We ran PBE+U on CuInSSe (Cc) and found that its volume of the unit cell (16 atoms) is 378.7 Å³ and its volume per atom is 23.67 Å³. We ran r2SCAN on AuCu3-type YSn3 (Pm-3m) and found that its unit cell volume (Z = 1) is 103.2 Å³ and its volume per atom is 25.80 Å³. We ran HISS on BeZnTe2 (#122) and found that its unit cell volume (Z = 4) is 402.7 Å³. We ran r2SCAN on MnPd4Sb (#12) and found that its cell volume V (Z = 2) is 190.6 Å³. We ran r2SCAN on Zn5Cd3S2Se4Te2 (Cm) and found that its conventional cell volume is 817.3 Å³, its number of atoms in the cell is 32 and its volume per atom is 25.54 Å³. When Co5Si (#164) is calculated with MACE-MPA-0 (machine-learned potential), the unit-cell volume (Z = 1) is 65.19 Å³ and the volume per atom is 10.87 Å³. When MgCuP (#129) is calculated with LDA, the volume of the conventional unit cell is 85.83 Å³, the number of formula units Z is 2 and the volume per atom is 14.30 Å³. We ran r2SCAN+rVV10 on BaAgNbSe4 (#11) and found that its cell volume V is 400.5 Å³ and its number of atoms in the cell is 14. We ran r2SCAN on SrCa4MgO6 (#12) and found that its cell volume V (24 atoms) is 329.3 Å³. When AgCuI2 (#156) is calculated with PET-OMAD-S (machine-learned potential), the volume of the conventional unit cell is 118.9 Å³ and the number of atoms in the cell is 4. We ran r2SCAN on Li2Ti2Te3 (#194) and found that its volume of the conventional unit cell is 328.9 Å³, its number of atoms in the cell is 14 and its volume per atom is 23.49 Å³. When ZrVZn (#74) is calculated with r2SCAN, the volume of the unit cell is 205.3 Å³ and the number of atoms in the cell is 12. When Ti4PbC3 (#166) is calculated with r2SCAN, the unit cell volume (hexagonal axes, Z = 3) is 307.9 Å³. When hcp Tb (#194) is calculated with PBEsol, the unit cell volume is 58.11 Å³, the number of atoms in the cell is 2 and the volume per atom is 29.05 Å³. When Ta2RhZn (#99) is calculated with r2SCAN, the unit-cell volume is 634.0 Å³, the number of atoms in the cell is 40 and the volume per atom is 15.85 Å³. We ran r2SCAN on HfTi2P (#63) and found that its unit cell volume is 264.5 Å³, its number of formula units Z is 4 and its volume per atom is 16.53 Å³. We ran PBEsol on Al2AsP (#166) and found that its unit cell volume (hexagonal axes) is 204.3 Å³ and its number of formula units Z is 3. We ran r2SCAN+rVV10 on NpTe (#225) and found that its unit cell volume is 246.6 Å³ and its number of formula units Z is 4. We ran LDA+U on AuIrO2 (#194) and found that its cell volume V is 101.9 Å³ and its number of formula units Z is 2. When ZrInBi (#129) is calculated with r2SCAN+rVV10, the unit cell volume (Z = 2) is 148.9 Å³. When NaVGe3O8 (#2) is calculated with PBE+U, the cell volume (Z = 2) is 388.7 Å³ and the volume per atom is 14.95 Å³. When Rb2KCu3Bi2 (#166) is calculated with MACE-MPA-0 (machine-learned potential), the unit cell volume (hexagonal axes, 24 atoms) is 780.9 Å³. When RuNi4Si10 (Immm) is calculated with PBE, the unit cell volume (30 atoms) is 411.4 Å³. When Li2BeGeSe4 (#31) is calculated with r2SCAN+rVV10, the unit cell volume is 341.3 Å³ and the number of atoms in the cell is 16. When CsLaYCl7 (#63) is calculated with r2SCAN+rVV10, the unit-cell volume is 2282 Å³ and the number of formula units Z is 8. We ran PBEsol on Ga3As2Sb (P3m1) and found that its cell volume is 147.8 Å³, its number of formula units Z is 1 and its volume per atom is 24.63 Å³. When Pt5CdSi (#123) is calculated with r2SCAN+SOC, the unit cell volume (7 atoms) is 110.8 Å³ and the volume per atom is 15.83 Å³. We ran PBEsol on CePd2Si2 (#139) and found that its unit cell volume (Z = 2) is 170.5 Å³. When BeMo3O7 (P63) is calculated with r2SCANh, the volume of the conventional unit cell is 222.4 Å³ and the number of formula units Z is 2. We ran r2SCAN on Sc2Fe3Rh (#194) and found that its cell volume V is 182.5 Å³ and its number of formula units Z is 2. When LiVCoAl (#216) is calculated with PBEsol, the cell volume V is 185.8 Å³, the number of formula units Z is 4 and the volume per atom is 11.61 Å³. We ran HSE06 on La2Rh4PtBi3 (#115) and found that its unit-cell volume is 218.3 Å³ and its number of formula units Z is 1.